Calculated properties

Cu2HgSiS4 (Pmn21) was studied in r2SCAN, where its incompressibility equals 80 GPa.
Within r2SCAN, TaSr4SbN2O6 (Amm2) is found to have a mean atomic volume of 14.8 Å^3/atom.
Within HSE06 + spin-orbit coupling, holes in TlRbO2 (R-3m) is found to have a maximum S²σ/τ at 300 K of 45 ×10¹⁰ W/(m K² s), a maximum S²σ/τ at 600 K of 66 ×10¹⁰ W/(m K² s) and a maximum S²σ/τ at 900 K of 70 ×10¹⁰ W/(m K² s).
C10H18Cl4CoN2O2 (P-1) was studied in r2SCAN+rVV10, where its valence-band separation Ev1 − Ev2 within the VBM spin channel equals 0.01 eV and its separation of the valence-band edges of the two spin channels equals 0.77 eV.